Calculated properties

When 6H-perovskite Ba$_3$MgIr$_2$O$_9$(10-10) (terminated by half a plane of Ba$_2$Mg$_2$ over O) is calculated with r2SCAN, the scalar surface stress ½ Tr f (positive if tensile) is -0.3 N/m.